r2SCAN+rVV10 predicts that YNa3I6 (C2, #5) has a hole effective mass at 5° from the normal to the ab plane of 0.95 m0, a valence-band hole effective mass at an angle of 5° to a of 2.5 m0 and a m_h* along b of 3.4 m0. r2SCAN+rVV10 predicts that mercurous azide (P21/c, #14) has a m_h* along b of 0.44 m0, a valence-band hole effective mass at an angle of 7° to a of 0.83 m0 and a hole effective mass at 7° from the normal to the ab plane of 11 m0. r2SCAN+U predicts that Sn2MnO6 (P42/mnm, #136) has an effective hole mass parallel to the ab plane of 1.5 m0 and a c-axis hole effective mass of 1.9 m0. DFT-r2SCAN predicts that CsSbO2 (C2/c, #15) has a hole mass 2° off the c-axis of 1.3 m0, a m_h* along b of 17 m0 and a m* of holes at 2° from the normal to (100) of 20 m0. DFT-r2SCAN predicts that TmCuW2O8 (P2/c) has a hole mass 11° off the c-axis of 1.6 m0, a m* of holes at 11° from the normal to (100) of 4.1 m0 and a m_h* along b of 8.5 m0. DFT-r2SCAN gives AuGdBaS3 (Cmcm, #63) a m_h* along a of 0.52 m0, a c-axis hole effective mass of 1.4 m0 and a m_h* along b of 2.4 m0. DFT-r2SCAN gives CaNiIO6 (P312) an effective hole mass parallel to the ab plane of 3.5 m0 and a c-axis hole effective mass of 10 m0. r2SCAN+U gives FeTlK2F6 (P21/c, #14) a m_h* along b of 1.5 m0, a valence-band hole effective mass at an angle of 11° to a of 2.0 m0 and a hole effective mass at 11° from the normal to the ab plane of 3.0 m0. r2SCAN+rVV10 gives AgRbSe4 (P212121, #19) a m_h* along a of 1.3 m0, a c-axis hole effective mass of 2.1 m0 and a m_h* along b of 10 m0. r2SCAN+rVV10 gives C20H24Cl4N6Zn2 (P-1) a hole eff. mass (12° from [110]) of 3.4 m0, a hole eff. mass (21° from [1−10]) of 7.8 m0 and a hole mass 9° off the c-axis of 14 m0. r2SCAN+rVV10 gives Ca2GeI6 (P-31m, #162) an effective hole mass parallel to the ab plane of 2.0 m0 and a c-axis hole effective mass of 0.93 m0. r2SCAN+rVV10 gives CrScK2Se4 (P2/m, #10) a m_h* along a of 0.44 m0, a m_h* along b of 0.59 m0 and a m_h* (⊥ ab plane) of 3.9 m0. DFT-r2SCAN predicts that ScSrS2F (P4/mmm, #123) has an effective hole mass parallel to the ab plane of 0.41 m0 and a c-axis hole effective mass of 2.4 m0. r2SCAN+rVV10 gives Tl2CeSe2Cl2 (I4/mmm) an effective hole mass parallel to the ab plane of 0.32 m0. r2SCAN+U gives Rb3CoNO3Cl4 (Pnma, #62) a m_h* along a of 2.9 m0. DFT-r2SCAN predicts that Ag2GeF6 (P21/c) has a hole mass 3° off the c-axis of 19 m0, a m_h* along b of 26 m0 and a m* of holes at 3° from the normal to (100) of 49 m0. r2SCAN+rVV10 gives Hg2LiCsCl6 (R-3, #148) an effective hole mass parallel to the ab plane of 3.4 m0. DFT-r2SCAN gives GaY3S6 (Cmc21, #36) a m_h* along a of 0.48 m0, a c-axis hole effective mass of 0.86 m0 and a m_h* along b of 29 m0. DFT-r2SCAN gives CaRb2H4 (I4/mmm, #139) an effective hole mass parallel to the ab plane of 1.8 m0 and a c-axis hole effective mass of 4.0 m0. DFT-r2SCAN gives LiVO2Cl2 (P21) a m_h* along b of 0.66 m0, a valence-band hole effective mass at an angle of 3° to a of 1.9 m0 and a hole effective mass at 3° from the normal to the ab plane of 26 m0. r2SCAN+rVV10 gives Na2Mg(H2P2O7)2·4H2O (P21/m) a m_h* along b of 28 m0. r2SCAN+rVV10 predicts that sodium tetraselenide (I-42d, #122) has an effective hole mass parallel to the ab plane of 7.5 m0 and a c-axis hole effective mass of 4.7 m0. r2SCAN+rVV10 gives SrAg2K2Cl6 (C2/m, #12) a m_h* along b of 1.6 m0, a valence-band hole effective mass at an angle of 14° to a of 2.7 m0 and a hole effective mass at 14° from the normal to the ab plane of 17 m0. r2SCAN+rVV10 predicts that ZrS4Cl6 (P-1, #2) has a hole eff. mass (20° from [01−1]) of 0.87 m0, a hole eff. mass (19° from [1−10]) of 3.3 m0 and a hole eff. mass (10° from [101]) of 16 m0. r2SCAN+rVV10 predicts that Li2C2O2N8·4H2O (P-1) has a valence-band hole effective mass at an angle of 13° to a of 3.1 m0, a hole eff. mass (18° from [110]) of 4.9 m0 and a hole effective mass at 13° from the normal to the ab plane of 17 m0. r2SCAN+rVV10 gives BaTlSCl (R3m, #160) an effective hole mass parallel to the ab plane of 2.0 m0 and a c-axis hole effective mass of 1.3 m0. DFT-r2SCAN predicts that AlNaH2 (Pm, #6) has a m_h* along b of 0.11 m0, a m_h* along a of 2.4 m0 and a m_h* (⊥ ab plane) of 32 m0. r2SCAN+U predicts that CrMgCaNaSi4O12 (C2, #5) has a hole mass 3° off the c-axis of 6.7 m0. DFT-r2SCAN gives Pb3Zn3PoO6(PO4)2 (P321) an effective hole mass parallel to the ab plane of 7.0 m0 and a c-axis hole effective mass of 4.3 m0. r2SCAN+U predicts that γ-cobalt metavanadate has a hole mass 16° off the c-axis of 3.2 m0 and a valence-band hole effective mass at an angle of 16° to a of 4.4 m0. r2SCAN+U predicts that NiBi2YO6 (R3, #146) has an effective hole mass parallel to the ab plane of 8.6 m0 and a c-axis hole effective mass of 19 m0. DFT-r2SCAN gives YAgSnS4 (Imma) a m_h* along a of 0.35 m0, a c-axis hole effective mass of 1.2 m0 and a m_h* along b of 3.9 m0.